compound	space group	method	remark	result
monoclinic Fe<sub>2</sub>AsP	#11	DFT-r2SCAN	-	net magnetic moment 0.00 μB/formula unit
tetragonal FeCuCaGe<sub>2</sub>	#119	MN15-L	not the ground state	total spin moment 3.11 μB per formula unit
trigonal Zr<sub>5</sub>Y<sub>2</sub>Li<sub>2</sub>N<sub>8</sub>	#164	DFT-r2SCAN	-	total spin moment 0.00 μB per formula unit
hexagonal BeHf<sub>2</sub>B<sub>3</sub>	#191	DFT-r2SCAN	-	net magnetic moment per f.u. 0.00 μB
SrAgSb	P63/mmc	DFT-PBE	-	magnetic moment 0.00 μB/formula unit
trigonal Ta<sub>2</sub>ZrCo<sub>2</sub>Te<sub>4</sub>	#164	r2SCAN+rVV10	-	total spin moment 0.00 μB/formula unit
monoclinic Na<sub>5</sub>IO<sub>6</sub>	#12	DFT-r2SCAN	-	magnetic moment 0.00 μB per formula unit
EuNiAtO6	No. 149	r2SCAN+U	-	total spin moment 8.00 μB per formula unit